Task: estimate the DFT-r2SCAN result for PtPdSr2 (P4/mmm, tetragonal).
Answer: volume-specific absorption cross-section σ_abs/V of a small sphere in H₂O (400–700 nm) 26 μm²/μm³ and volume-specific absorption cross-section σ_abs/V of a small sphere in H₂O (700–1350 nm) 4.5 μm²/μm³